DFT results

- orthorhombic oxygen difluoride (Pnma, orthorhombic): r2SCAN+rVV10 unit-cell volume (Z = 4) 157.0 Å³
- cubic SnH$_2$ (Fm-3m, cubic): PBE conventional cell volume (Z = 4) 156.1 Å³
- Hg8Zn3MnSe12 (P1): r2SCAN+rVV10 volume of the conventional unit cell 642.7 Å³, number of formula units Z 1, volume per atom 26.78 Å³
- tetragonal dimolybdenum nitride (P4/nmm, tetragonal): revTPSS cell volume 70.92 Å³, number of atoms in the cell 6